{"formula": "tetragonal Ba₂Ca₂P₂O", "sg": "#139", "case": "electrons in the conduction band", "xc": "HSE06 with spin–orbit coupling", "Seebeck coefficient at 300 K (doping 1e+18 per cm³) [μV/K]": -360, "Seebeck coefficient at 300 K (doping 1e+19 per cm³) [μV/K]": -175, "Seebeck coefficient at 300 K (doping 1e+20 per cm³) [μV/K]": -54}
{"formula": "monoclinic Rb₂PaF₇ (rubidium protactinium fluoride)", "sg": "#15", "case": "holes", "xc": "r²SCAN with spin–orbit coupling", "remark": "The holes are so heavy that they may hop rather than move in bands, which the calculation assumes", "Seebeck coefficient at 300 K (doping 1e+18 per cm³) [μV/K]": 736, "Seebeck coefficient at 300 K (doping 1e+19 per cm³) [μV/K]": 537, "Seebeck coefficient at 300 K (doping 1e+20 per cm³) [μV/K]": 339, "Seebeck coefficient at 300 K (doping 1e+21 per cm³) [μV/K]": 141}
{"formula": "rhombohedral LiPF₆", "sg": "#148", "case": "electrons in the conduction band", "xc": "r²SCAN with spin–orbit coupling", "Seebeck coefficient at 300 K (doping 1e+18 per cm³) [μV/K]": -460, "Seebeck coefficient at 300 K (doping 1e+19 per cm³) [μV/K]": -266, "Seebeck coefficient at 300 K (doping 1e+20 per cm³) [μV/K]": -100, "Seebeck coefficient at 300 K (doping 1e+21 per cm³) [μV/K]": -24}
{"formula": "Ag(XeF2)2(PF6)", "sg": "I4/mcm", "case": "electrons", "xc": "HSE06 with spin–orbit coupling", "Seebeck coefficient at 300 K (doping 1e+18 per cm³) [μV/K]": -572, "Seebeck coefficient at 300 K (doping 1e+19 per cm³) [μV/K]": -375, "Seebeck coefficient at 300 K (doping 1e+20 per cm³) [μV/K]": -193, "Seebeck coefficient at 300 K (doping 1e+21 per cm³) [μV/K]": -77}
{"formula": "tetragonal Cu₂ZnTiS₄ (copper zinc titanium sulfide)", "sg": "#121", "case": "electrons in the conduction band", "xc": "r²SCAN with spin–orbit coupling", "remark": "The undoped crystal's own electrons and holes change the coefficient by 10 μV/K or more up to 10¹⁸ per cm³ at 600 K and up to 10¹⁹ at 900 K, and the second set's often at heavier doping and lower temperature too. Those values hang on the gap, and on giving electrons and holes the same relaxation time. r2SCAN usually makes a gap too narrow. HSE06 gives these bands a gap of 1.64 eV", "Seebeck coefficient at 300 K (doping 1e+18 per cm³) [μV/K]": -532, "Seebeck coefficient at 300 K (doping 1e+19 per cm³) [μV/K]": -336, "Seebeck coefficient at 300 K (doping 1e+20 per cm³) [μV/K]": -158, "Seebeck coefficient at 300 K (doping 1e+21 per cm³) [μV/K]": -57}
{"formula": "half-Heusler YPtSb", "case": "holes", "xc": "r²SCAN with spin–orbit coupling", "remark": "The undoped crystal's own electrons and holes change the coefficient by 10 μV/K or more up to 10¹⁸ per cm³ at 600 K and up to 10¹⁹ at 900 K, and the second set's often at heavier doping and lower temperature too. Those values hang on the gap, and on giving electrons and holes the same relaxation time. HSE06 gives these bands a gap of 0.58 eV", "Seebeck coefficient at 300 K (doping 1e+18 per cm³) [μV/K]": 354, "Seebeck coefficient at 300 K (doping 1e+19 per cm³) [μV/K]": 171, "Seebeck coefficient at 300 K (doping 1e+20 per cm³) [μV/K]": 56}
{"formula": "ScGa3N4", "sg": "Cm", "case": "holes", "xc": "HSE06 with spin–orbit coupling", "Seebeck coefficient at 300 K (doping 1e+18 per cm³) [μV/K]": 673, "Seebeck coefficient at 300 K (doping 1e+19 per cm³) [μV/K]": 476, "Seebeck coefficient at 300 K (doping 1e+20 per cm³) [μV/K]": 283, "Seebeck coefficient at 300 K (doping 1e+21 per cm³) [μV/K]": 115}
{"formula": "tetragonal ordered CdTe₀.₅S₀.₅", "sg": "#122", "case": "electrons in the conduction band", "xc": "HSE06 with spin–orbit coupling", "Seebeck coefficient at 300 K (doping 1e+18 per cm³) [μV/K]": -234, "Seebeck coefficient at 300 K (doping 1e+19 per cm³) [μV/K]": -82, "Seebeck coefficient at 300 K (doping 1e+20 per cm³) [μV/K]": -22}